DFT results

Task: estimate the r²SCAN+rVV10 result for LaK2RbI6 (R3).
Answer: mean Bader atomic volume of rubidium 30.0 Å^3, mean Bader atomic volume of potassium 23.1 Å^3, mean Bader atomic volume of lanthanum 23.3 Å^3 and mean Bader atomic volume of iodine 59.7 Å^3

Task: estimate the r²SCAN result for ZnIrMg6 (I4/mmm).
Answer: Bader partial charge averaged over Mg sites 0.90 e, Bader partial charge averaged over Ir sites -4.10 e and Bader partial charge averaged over Zn sites -1.27 e

Task: estimate the r²SCAN result for CuZn3Se4 (P-43m).
Answer: Cu–Se nearest-neighbor distance 2.39 Å and Zn–Se nearest-neighbor distance 2.44 Å

Task: estimate the r²SCAN+rVV10 result for Cu2GeTe2Se (Cmc2_1).
Answer: Te 5s-band center vs. E_F (occupied states) -11.84 eV, per-atom electron population of the occupied Te(5p) states 4.5, Te 5p-band center vs. E_F (occupied states) -3.38 eV, per-atom electron population of the occupied Se(4p) states 4.5 and Se 4p-band center vs. E_F (occupied states) -4.52 eV

Q: What does r²SCAN + spin-orbit coupling give for GeS (I4/m)?
A: The spin-orbit-induced spin splitting in the valence band is 0.00 meV, the valence-band spin-splitting constant is 0.00 eV Å, the conduction band spin-splitting energy is 0.00 meV and the spin-splitting strength α in the conduction band is 0.00 eV Å.

Q: What does HSE06 + spin-orbit coupling give for ZnS0.25Se0.75/MgS on GaAs(110)?
A: The ΔE_c (MgS relative to ZnS0.25Se0.75) is 0.655 eV, the ΔE_v (ZnS0.25Se0.75 relative to MgS) is 1.509 eV, the calculated band gap E_g of ZnS0.25Se0.75 is 2.367 eV and the calculated band gap E_g of MgS is 4.532 eV.

Q: What does r²SCAN+rVV10 give for GaIn2LaBr6 (R3)?
A: The per-atom electron population of the occupied La(5d) states is 1.6, the per-atom electron population of the occupied La(4f) states is 0.2, the centre of gravity of the occupied La 4f states with respect to the top of the valence band is -1.74 eV, the per-atom electron population of the occupied In(5s) states is 1.9, the centre of gravity of the occupied In 5s states with respect to the top of the valence band is -2.28 eV and the per-atom electron population of the occupied In(5p) states is 0.8.

Q: What does HSE06 give for InAuTi(100) (F-43m) (Au-terminated, with TiIn beneath, from the bulk band edges)?
A: The valence band maximum below the vacuum level is 4.92 eV.

Task: estimate the r²SCAN result for Ga4CaBaO8(110) (Imm2) (terminated by half a plane of Ba, with GaO beneath, from the bulk band edges).
Answer: valence band maximum below the vacuum level 6.68 eV

Task: estimate the PBEsol + spin-orbit coupling result for famatinite Cu3SbS4 (I-42m).
Answer: ρ (I ∥ a) at 300 K 72 uOhm cm and ρ_c(300 K) 110 uOhm cm

Q: What does r²SCAN give for Ru2TaSc (Fm-3m)?
A: The rigidity modulus is 111 GPa and the Young modulus is 286 GPa.

Task: estimate the r²SCAN+rVV10 result for SnCa2SrSe4 (P2/m).
Answer: root-mean-square displacement of tin atoms along a at 298 K 0.122 Å, b-axis RMS displacement of Sn at 298 K 0.128 Å, rms thermal displacement of Sn atoms parallel to c at 298 K 0.136 Å, root-mean-square displacement of selenium atoms along a at 298 K 0.100 Å, b-axis RMS displacement of Se at 298 K 0.099 Å and rms thermal displacement of Se atoms parallel to c at 298 K 0.102 Å

Q: What does PBEsol give for Mg2PtRhCu4 (I4/mmm)?
A: The lowest ω_opt(Γ) (< 0 if imaginary) is 78.87 cm-1.

Task: estimate the r²SCAN result for CuCo9Cs5As10 (P-1).
Answer: maximum local moment m_max 1.20 μ_B, magnetization 0.00 T and abs(P(E_F)) 0.00 %

Q: What does r²SCAN+rVV10 give for a BAs (110)/rhombohedral Al2O3 (01-12) stack?
A: The ideal work of separation is 1.12 J/m2, the shortest distance across the interface is 1.50 Å and the interfacial dipole is 1.91 eV.

Task: estimate the r²SCAN result for AgPd5 (P4/mmm).
Answer: cell length a 2.775 Å, c-axis length 11.91 Å, crystal density 11.59 g/cm³, average nearest-neighbor distance ⟨d_NN⟩ 2.764 Å and shortest interatomic distance 2.758 Å

Q: What does r²SCAN+rVV10 shifted to the HSE06 gap give for C2H10F7N2Ta (C2/c)?
A: The principal index of refraction at λ = 589 nm with vibration direction 29° from c is 1.50, the refractive index n along [010] at λ = 589 nm is 1.50 and the refractive index at 589 nm for light polarized at 46° to a is 1.52.

Task: estimate the PBEsol result for TiSiGe (Amm2) (+1.5% (010) biaxial strain).
Answer: average volume per atom 15.1 Å3/atom

Task: estimate the r²SCAN+rVV10 result for Cs3TcN3 (C2/m).
Answer: hull distance 0.0 meV/atom, cohesive energy 3.75 eV atom⁻¹ and crystal density 5.25 g/cm³

Q: What does r²SCAN+rVV10 give for WSn2O5 (P2_1/c) (temp. 300 K)?
A: The lattice thermal conductivity (k_L) is 1.2 W/m·K, the monoisotopic lattice thermal conductivity is 1.2 W/m·K, the κ_L at 100 nm grain size is 0.99 W/m·K, the lattice thermal diffusivity is 0.58 mm²/s, the heat capacity at constant volume (C_v) is 2.00 MJ/(m³ K) and the heat-capacity-weighted mean anharmonic linewidth relative to frequency (%) is 3.5.

Task: estimate the r²SCAN result for Zn3CuPt4La2 (P-4m2).
Answer: average volume per atom 18.9 Å3/atom

Q: What does r²SCAN + spin-orbit coupling give for AgCaSeF (P4/nmm)?
A: The intrinsic conductivity normalised by the relaxation time τ at 900 K is 0.00073 ×10¹⁸ per Ω m s.

Task: estimate the r²SCAN+rVV10 result for InCuI4 (I-4).
Answer: hull distance 0.0 meV/atom, cohesive energy 2.57 eV atom⁻¹, crystal density 5.09 g/cm³ and energy of formation including the spin-orbit interaction -0.464 eV atom⁻¹

Q: What does r²SCAN+rVV10 give for YNaTeS (R3m)?
A: The calculated smallest same-k valence-to-conduction gap with SOC is 2.33 eV.